Rh₂Ca₃H₁₂ in No. 164
functional: DFT-r2SCAN
n-type DOS effective mass: 3.0 m0
effective density of states in the conduction band at 300 K: 1.3e+20 cm^-3
energy distance from the lowest conduction band to the next: 0.82 eV
hole mass: 1.1 m0
DOS effective mass m*_DOS (holes): 2.1 m0
N_v at 300 K: 7.9e+19 cm^-3

NaCuUTe3 in Cmcm
functional: r²SCAN+rVV10
n-type DOS effective mass: 2.6 m0
effective density of states in the conduction band at 300 K: 1.1e+20 cm^-3
E(next same-spin CB) − E(lowest CB): 0.13 eV
hole mass: 2.4 m0
DOS effective mass m*_DOS (holes): 6.0 m0
N_v at 300 K: 3.6e+20 cm^-3

Cs₃AsF₇ in No. 127
functional: DFT-r2SCAN
n-type DOS effective mass: 13 m0
effective density of states in the conduction band at 300 K: 1.1e+21 cm^-3
E(next same-spin CB) − E(lowest CB): 4.03 eV
hole mass: 34 m0
DOS effective mass m*_DOS (holes): 18 m0
N_v at 300 K: 1.9e+21 cm^-3

MnTl₃K₃Br₈ in No. 166
functional: r²SCAN+U+rVV10
n-type DOS effective mass: 1.5 m0
effective density of states in the conduction band at 300 K: 4.7e+19 cm^-3
E(next same-spin CB) − E(lowest CB): 0.00 eV
separation between E_c↑ and E_c↓: 0.02 eV
hole mass: 1.2 m0
DOS effective mass m*_DOS (holes): 1.0 m0

osmium oxide pentafluoride in No. 62
functional: r²SCAN+rVV10
n-type DOS effective mass: 7.6 m0
effective density of states in the conduction band at 300 K: 5.3e+20 cm^-3
E(next same-spin CB) − E(lowest CB): 0.00 eV
separation between E_c↑ and E_c↓: 0.02 eV
hole mass: 38 m0
DOS effective mass m*_DOS (holes): 22 m0

NaErMgCl6 in P-31c
functional: r²SCAN+rVV10
n-type DOS effective mass: 7.5 m0
effective density of states in the conduction band at 300 K: 5.2e+20 cm^-3
energy distance from the lowest conduction band to the next: 0.00 eV
hole mass: 3.0 m0
DOS effective mass m*_DOS (holes): 7.1 m0
N_v at 300 K: 4.7e+20 cm^-3

UTl₂Cl₅F in No. 8
functional: r²SCAN+rVV10
n-type DOS effective mass: 9.3 m0
effective density of states in the conduction band at 300 K: 7.1e+20 cm^-3
E(next same-spin CB) − E(lowest CB): 0.00 eV
separation between E_c↑ and E_c↓: 0.65 eV
hole mass: 29 m0
DOS effective mass m*_DOS (holes): 8.6 m0

Cs2NaSe2 in C2/m
functional: r²SCAN+rVV10
n-type DOS effective mass: 1.3 m0
effective density of states in the conduction band at 300 K: 3.7e+19 cm^-3
energy distance from the lowest conduction band to the next: 0.76 eV
hole mass: 3.8 m0
DOS effective mass m*_DOS (holes): 4.2 m0
N_v at 300 K: 2.1e+20 cm^-3

RhSrF₆ in No. 148
functional: DFT-r2SCAN
n-type DOS effective mass: 19 m0
effective density of states in the conduction band at 300 K: 2.1e+21 cm^-3
E(next same-spin CB) − E(lowest CB): 2.38 eV
separation between E_c↑ and E_c↓: 2.16 eV
hole mass: 12 m0
DOS effective mass m*_DOS (holes): 8.9 m0

Ti₂Sc₂O₅Se₂ in No. 139
functional: DFT-r2SCAN
n-type DOS effective mass: 2.1 m0
effective density of states in the conduction band at 300 K: 7.8e+19 cm^-3
energy distance from the lowest conduction band to the next: 0.02 eV
hole mass: 0.74 m0
DOS effective mass m*_DOS (holes): 3.0 m0
N_v at 300 K: 1.3e+20 cm^-3

V₂RhBaO₈ in No. 147
functional: DFT-r2SCAN
n-type DOS effective mass: 18 m0
effective density of states in the conduction band at 300 K: 1.9e+21 cm^-3
E(next same-spin CB) − E(lowest CB): 1.75 eV
hole mass: 7.2 m0
DOS effective mass m*_DOS (holes): 13 m0
N_v at 300 K: 1.2e+21 cm^-3

NiBiAtO₆ in No. 163
functional: r²SCAN+U
n-type DOS effective mass: 2.2 m0
effective density of states in the conduction band at 300 K: 8.4e+19 cm^-3
E(next same-spin CB) − E(lowest CB): 0.00 eV
hole mass: 0.82 m0
DOS effective mass m*_DOS (holes): 1.2 m0
N_v at 300 K: 3.3e+19 cm^-3